{"compound": "HfTaNbN3", "space_group": "P3m1", "system": "neutral missing Hf atom (VHf) (site 2 of 2), 48-atom cell, from the pure elements", "method": "MACE-MPA-0 (machine-learned potential)", "ΔEf [eV]": 2.01}
{"compound": "Ba2ZnAs2", "space_group": "Ibam", "system": "neutral As vacancy, As-rich", "method": "r²SCAN+rVV10", "ΔEf [eV]": 3.30}
{"compound": "Pt9NiSi5", "space_group": "I-4m2", "system": "neutral H interstitial defect (H_i), 30-atom cell, from the pure elements", "method": "PET-OMat-S (machine-learned potential)", "ΔEf [eV]": 1.35}
{"compound": "PbCdSe2", "space_group": "R3m", "system": "neutral missing Cd atom (VCd), 28-atom cell, from the pure elements", "method": "SCAN+rVV10", "remark": "doubtful", "ΔEf [eV]": 2.96}
{"compound": "LaAuO3", "space_group": "P21/m", "system": "neutral Cu interstitial defect (Cu_i), 30-atom cell, from the pure elements", "method": "PBEsol", "ΔEf [eV]": 2.02}
{"compound": "In2Ga2P3As", "space_group": "Amm2", "system": "neutral antisite In on the P sublattice (InP) (site 1 of 2), 32-atom cell, from the pure elements", "method": "PBEsol", "ΔEf [eV]": 2.33}
{"compound": "La5AgTe8", "space_group": "I-4", "system": "neutral antisite Ag on the Te sublattice (AgTe) (site 1 of 2), 28-atom cell, from the pure elements", "method": "HSE06", "remark": "doubtful: it includes the strain energy of another functional's geometry", "ΔEf [eV]": 2.86}
{"compound": "6H-Ba3ZnSb2O9", "system": "neutral missing O atom (VO), site 12k at 0.17 0.34 0.58, O-rich", "method": "r2SCAN", "ΔEf [eV]": 3.32}
{"compound": "Ti3FeAl3Si2", "space_group": "P31m", "system": "neutral missing Si atom (VSi), 27-atom cell, from the pure elements", "method": "PBEsol", "ΔEf [eV]": 2.30}
{"compound": "Sr3Nb2O7", "space_group": "I4/mmm", "system": "neutral Nb self-interstitial (Nb_i), 24-atom cell, from the pure elements", "method": "LDA", "remark": "doubtful: it includes the strain energy of another functional's geometry", "ΔEf [eV]": 8.46}
{"compound": "CrTiTaO6", "space_group": "P42nm", "system": "neutral missing O atom (VO), O-rich", "method": "r²SCAN+U", "ΔEf [eV]": 5.52}
{"compound": "Ga7AlTeSe7", "space_group": "P3m1", "system": "neutral antisite Te on the Se sublattice (TeSe) (site 7 of 7), 48-atom cell, from the pure elements", "method": "HSE06+D3(BJ)", "remark": "doubtful: it includes the strain energy of another functional's geometry", "ΔEf [eV]": 0.55}
{"compound": "Fe4CoAl2", "space_group": "R-3m", "system": "neutral missing Co atom (VCo), Co-rich", "method": "r2SCAN", "ΔEf [eV]": 1.51}
{"compound": "MnCo2Sn", "space_group": "P4/mmm", "system": "neutral missing Sn atom (VSn), 32-atom cell, from the pure elements", "method": "r2SCAN", "ΔEf [eV]": 2.66}
{"compound": "CaSc2Cu9", "space_group": "C2/m", "system": "neutral antisite Sc on the Cu sublattice (ScCu) (site 3 of 3), 36-atom cell, from the pure elements", "method": "r2SCAN", "ΔEf [eV]": 0.55}
{"compound": "Ti3Pt5", "space_group": "P4/mmm", "system": "neutral Pt vacancy (next to 2 Pt and 8 Ti), 32-atom cell, Pt-rich", "method": "PBEsol", "ΔEf [eV]": 2.62}